{"compound": "CuHg2AlTe4", "space_group": "I-42m", "method": "HSE06", "magnetic moment [μB per formula unit]": 0.00}
{"compound": "GdAgSSe", "space_group": "I41md", "method": "PBEsol", "remark": "another spin order may be lower", "net moment [μB/formula unit]": 7.0}
{"compound": "Ni7(TeO3)6Cl2", "space_group": "R-3", "method": "r²SCAN+U", "total magnetic moment per formula unit [μB]": 0.00}
{"compound": "Zn₄NbHf₃", "space_group": "P4/mmm, No. 123", "method": "r²SCAN", "magnetic moment [μB/formula unit]": 0.00}
{"compound": "ZnInAlO4", "space_group": "R3m", "method": "r²SCAN", "magnetic moment [μB per formula unit]": 0.00}
{"compound": "Sr₃AsN", "space_group": "Pnma, No. 62", "method": "r²SCAN+rVV10", "total spin moment per formula unit [μB]": 0.00}
{"compound": "Ni₃PdCo₂", "space_group": "C2/m, No. 12", "method": "HSE06", "remark": "another spin order may be lower", "net moment [μB/formula unit]": 6.71}
{"compound": "Nb3Mo5", "space_group": "Im-3m", "method": "r²SCAN", "total spin moment per formula unit [μB]": 0.00}
{"compound": "β-Zr₂N₂S", "method": "r²SCAN", "magnetic moment [μB per formula unit]": 0.00}
{"compound": "high-temperature barium metagermanate", "method": "HSE06", "magnetic moment per formula unit [μB]": 0.00}
{"compound": "KCs₂SbCl₆", "space_group": "Fm3̄m, No. 225", "method": "r²SCAN+rVV10", "magnetic moment per formula unit [μB]": 0.00}
{"compound": "Al₃Y₅C₄", "space_group": "P4/mbm, No. 127", "method": "r²SCAN", "total magnetic moment [μB per formula unit]": 0.00}